Computed values

| compound | symmetry | theory | density of states at the Fermi level [per eV per atom] |
|---|---|---|---|
| Ga5CuIr6 | Cmmm, No. 65 | r2SCAN | 0.20 |
| Pt3CoFe4 | I4/mmm, No. 139 | r2SCAN | 0.85 |
| MgAg2Au | P4/mmm | r2SCAN | 0.27 |
| Pd7Zr | Fm-3m, No. 225 | r2SCAN | 0.62 |
| AlIrSi | Pmn2_1, No. 31 | r2SCAN | 0.29 |
| UTeF | P-6m2, No. 187 | r2SCAN | 0.051 |
| ZnNi4Sr2Sb3 | P-4m2, No. 115 | r2SCAN | 0.53 |
| CoNi2Ge | P4/mmm, No. 123 | r2SCAN | 0.40 |
| Rh2Ge | Pnma, No. 62 | r2SCAN | 0.79 |
| AlTiZr | Cmcm, No. 63 | r2SCAN | 0.61 |
| Ga2CuRhLa | P4/nmm, No. 129 | r2SCAN | 0.74 |
| PdCoNb2 | P4/mmm, No. 123 | r2SCAN | 0.67 |
| CrPt8Cu2 | C2/m | r2SCAN | 0.87 |
| Mg2Pt4ZnSi3 | P-4m2 | r2SCAN | 0.33 |
| RhSr4 | Fdd2, No. 43 | r2SCAN | 0.62 |
| La2FeNiSi4 | Amm2 | r2SCAN | 0.54 |
| Ir5RuFe4 | P4/mmm, No. 123 | r2SCAN | 0.60 |
| VNb2S4 | C2/m, No. 12 | r2SCAN | 0.25 |
| Ca2Rh4PdSb3 | P-4m2 | r2SCAN | 0.67 |
| Co6MgGe6 | Immm, No. 71 | r2SCAN | 0.29 |
| LaCoAl4 | Pmma | r2SCAN | 0.20 |
| Sn3MnTi5 | P6_3/mcm, No. 193 | r2SCAN | 0.82 |
| Sn4BiSb2 | R-3m | r2SCAN+rVV10 | 0.33 |
| Al3Ca | P6_3/mmc, No. 194 | r2SCAN | 0.42 |
| Ir3RhCa2P4 | P-4m2, No. 115 | r2SCAN | 0.33 |
| MgLa3 | Pm-3m, No. 221 | r2SCAN | 1.12 |
| In2IrRh | P4/mmm, No. 123 | r2SCAN | 0.43 |
| ZnPd5Mn2 | Pbam, No. 55 | r2SCAN | 0.24 |
| Pd5YAs | P4/mmm, No. 123 | r2SCAN | 0.30 |
| Zn7Cu5Sc | Imm2, No. 44 | r2SCAN | 0.41 |
| CuRh4Zr5 | P4/mmm, No. 123 | r2SCAN | 0.86 |
| Ni9MnVNb | R3m, No. 160 | r2SCAN | 0.39 |